First-principles data

- FeCrP2O8 (space group P2_1/m, no. 11): r2SCAN+U and HSE06 vibrational frequency with the highest IR intensity 1099 1/cm, highest infrared intensity among the vibrational modes 2613 km/mol, total IR intensity 10959 km/mol, maximum polar-mode LO frequency ωLO 1252 1/cm
- Sr2O5I (space group C2, no. 5): DFT-r2SCAN minimum optical phonon frequency ω_min at the Γ point (imaginary modes negative) 109.2 1/cm
- NiRb6Si2O8 (space group P-1, no. 2): r2SCAN+U mean atomic volume 18.8 Å³/atom
- Cu8Zn2Al (space group Immm): DFT-r2SCAN number of 3d electrons per copper atom in filled states 9.8, occupied Cu 3d band centre relative to EF -3.31 eV, number of 3d electrons per zinc atom in filled states 10, occupied Zn 3d band centre relative to EF -7.48 eV, number of 3p electrons per aluminum atom in filled states 2.9, occupied Al 3p band centre relative to EF -4.14 eV
- Zn(OH)2 (space group P212121), at 300 K: DFT-r2SCAN lattice thermal conductivity 6.0 W m-1 K-1, κ_lat without phonon-isotope scattering 6.1 W m-1 K-1, lattice thermal conductivity of a polycrystal with 100 nm grains 3.5 W m-1 K-1, phononic thermal diffusivity 2.7 mm²/s, constant-volume heat capacity 2.20 MJ/(m³ K), specific-heat-weighted anharmonic phonon linewidth in percent of frequency 2.7
- ordered ZnSe0.75S0.25 (space group R3m, no. 160): DFT-r2SCAN directionally averaged linear thermal expansion coefficient αL at 1000 K 8.5 ×10⁻⁶ K⁻¹, directionally averaged linear thermal expansion coefficient αL at 1300 K 8.5 ×10⁻⁶ K⁻¹
- ReTaTe (space group F-43m, no. 216): DFT-r2SCAN density 13.58 g cm⁻³, decomposition energy (negative if stable) 516 meV atom⁻¹, atomization energy per atom 5.82 eV/atom, Fermi-level density of states 0.06 per eV per atom
- SnLa2O2S3 (space group Pnma, no. 62), n-type carriers: r2SCAN with spin–orbit coupling peak thermoelectric power factor per relaxation time at 300 K for a thermopower magnitude of 100 μV/K or more 2.6 ×10¹⁰ W/(m K² s), peak thermoelectric power factor per relaxation time at 600 K for a thermopower magnitude of 100 μV/K or more 7.6 ×10¹⁰ W/(m K² s)
- LaCa3 (space group P4/nmm, no. 129): DFT-r2SCAN plasma frequency 2.29 eV, rms Fermi velocity ⟨v_F²⟩^(1/2) 2.92 ×10⁵ m/s, λ × ρ0 30.5 ×10⁻¹⁶ Ω m², lowest plasma frequency ωp 2.14 eV, maximum plasma frequency 2.35 eV, ρ0λ along the best axis 29.0 ×10⁻¹⁶ Ω m²
- AgPd2Ca3 (space group P4/mmm, no. 123): DFT-r2SCAN number of 4d electrons per palladium atom in filled states 9.7, occupied Pd 4d band centre relative to EF -2.78 eV, number of 4d electrons per silver atom in filled states 9.9, occupied Ag 4d band centre relative to EF -5.07 eV
- Zn2Sr3Ge2 (space group C2/m, no. 12): DFT-r2SCAN C_abs/V of a small sphere in water (400–700 nm) 18 μm²/μm³, C_abs/V of a small sphere in water (700–1350 nm) 7.2 μm²/μm³
- FeEr3Ge3 (space group Cmcm, no. 63): DFT-r2SCAN mean atomic volume 20.4 Å³/atom